Calculated properties

PBEsol predicts that hexagonal W₂Ti₃C₅ [P-6m2, #187] has a unit cell volume of 103.8 Å³ and a number of atoms in the cell of 10.
PBEsol predicts that hexagonal Ti₂Ga [P6₃/mmc, #194] has a unit cell volume (Z = 2) of 93.25 Å³.
AM05 gives tetragonal Ni₂AuIn [P4/mmm, #123] a unit cell volume (4 atoms) of 56.38 Å³ and a volume per atom of 14.10 Å³.
r2SCAN+rVV10 gives rhombohedral LaAlF₆ [R-3, #148] a unit cell volume (hexagonal axes, 24 atoms) of 268.1 Å³.
r2SCAN gives monoclinic Mn₂Fe₃Ge [P2/c, #13] a unit cell volume of 145.7 Å³, a number of atoms in the cell of 12 and a volume per atom of 12.14 Å³.
PBE+D3 predicts that tetragonal Na₅Al₃F₁₄ [P4/mnc, #128] has a unit cell volume (Z = 2) of 518.3 Å³ and a volume per atom of 11.78 Å³.
SevenNet-l3i5 (machine-learned potential) predicts that orthorhombic AlIn₃AsBi₃ [Pmm2, #25] has a unit cell volume (Z = 1) of 285.5 Å³.
BEEF-vdW predicts that monoclinic Cs₃Ag₂AuCl₆ [C2/m, #12] has a unit cell volume (24 atoms) of 1219 Å³.